CHGNet 0.3.0 (machine-learned potential) run on In4NAs3 in Pmm2, no. 25 finished: unit-cell volume = 203.7 Å³, number of atoms in the cell = 8
PET-MAD-S 1.6 (machine-learned potential) run on Rb3Ag3Sb2 in R-3m, no. 166 finished: unit-cell volume (hexagonal axes) = 816.0 Å³, number of atoms in the cell = 24
DFT (PBEsol) run on ScZnInO4 in R3m, no. 160 finished: unit-cell volume (hexagonal axes, Z = 3) = 262.7 Å³
r2SCAN meta-GGA run on MgGa8 in I4/mmm finished: unit-cell volume (Z = 2) = 322.2 Å³, volume per atom = 17.90 Å³
DFT-LDA run on CuInSiTe4 in I-4, no. 82 finished: unit-cell volume = 418.4 Å³, number of formula units Z = 2
DFT (PBEsol) run on CsAuO in Cmcm, no. 63 finished: unit-cell volume = 356.7 Å³, number of formula units Z = 4
r²SCAN+rVV10 run on Ba2Ge2Te5 in Pna21, no. 33 finished: unit-cell volume (36 atoms) = 1236 Å³
HSE06 hybrid DFT run on ordered Mg0.8Hg0.2Te in R3m, no. 160 finished: unit-cell volume (hexagonal axes) = 1022 Å³, number of atoms in the cell = 30